Computed values

| Crystal | Symmetry | System | Functional | Remark | Result |
|---|---|---|---|---|---|
| quartz (SiO2) | #154 | oxygen–silicon divacancy | r2SCAN | - | (0/−1) level relative to the valence band maximum 2.62 eV |
| B1 CdO | - | Cd-site In | r2SCAN with HSE06 band edges | Its formation energy is below zero at every Fermi level, so either the crystal takes up this defect in bulk, or a competing phase that would limit it isn't listed | (+1/0) level relative to the valence band maximum 0.89 eV; (+1/0) level's depth below the conduction band minimum 0.01 eV |
| Ca3AsN | Pnma | O on N's site | r2SCAN with HSE06 band edges | further charges may be stable | (+1/0) level relative to the valence band maximum 1.69 eV; (+1/0) level's depth below the conduction band minimum 0.01 eV |
| BaPr2Sc2O7 | #136 | Sc-site Mg | HSE06 | 4f levels left out | (+1/0) level relative to the valence band maximum 0.35 eV; (+1/0) level's depth below the conduction band minimum 4.83 eV; (0/−1) level relative to the valence band maximum 0.56 eV; (0/−1) level's depth below the conduction band minimum 4.62 eV |
| AgMgGaSe3 | Cm | F on Se's site, site 2a at 0.5 0 0.72 | r2SCAN+rVV10 with HSE06 band edges | - | (+1/−1) level relative to the valence band maximum 0.92 eV; (+1/−1) level's depth below the conduction band minimum 0.38 eV |
| ScAsS3 | #62 | H interstitial | DD-RSH-CAM | - | (+1/−1) level relative to the valence band maximum 1.58 eV; (+1/−1) level's depth below the conduction band minimum 0.23 eV |
| Cu2BeSnSe4 | I-4 | Be on Cu's site, site 2c at 0 0.5 0.25 | HSE06 | - | (+1/0) level relative to the valence band maximum 1.19 eV; (+1/0) level's depth below the conduction band minimum 0.01 eV |
| Zr18.18Al18.18O63.64 glass (at.%) | - | Cu interstitial, mean over sites | r2SCAN | the same calculation in HSE06 failed its lab check; a learned potential made the glass | (+3/+2) level relative to the valence band maximum 0.15 eV; (+2/+1) level relative to the valence band maximum 1.37 eV; (+1/0) level relative to the valence band maximum 3.69 eV; (0/−1) level relative to the valence band maximum 3.24 eV; (+1/−1) level relative to the valence band maximum 3.46 eV |
| TiAs2O7 | C2/c | Mo on As's site | r2SCAN with HSE06 band edges | further charges may be stable | (−2/−3) level relative to the valence band maximum 4.13 eV |
| monoclinic ZrO2 | - | pair made of Zr-site Hf and a vacant Zr site | HSE06 | the host may rearrange around Hf_Zr–v_Zr(0); the host may rearrange around Hf_Zr–v_Zr(-1); Hf_Zr–v_Zr can rearrange into a lower defect | (0/−1) level relative to the valence band maximum 1.95 eV; (0/−1) level's depth below the conduction band minimum 3.26 eV |
| Ag2HgSiS4 | #31 | S-site F, site 2a at 0 0.39 0.87 | r2SCAN with HSE06 band edges | - | (+1/−1) level relative to the valence band maximum 1.03 eV; (+1/−1) level's depth below the conduction band minimum 0.62 eV |
| RbNdMo2O8 | Pbcn | Nd vacancy | r2SCAN with HSE06 band edges | further charges may be stable; 4f levels left out | (−2/−3) level relative to the valence band maximum 2.54 eV; (−2/−3) level's depth below the conduction band minimum 2.59 eV |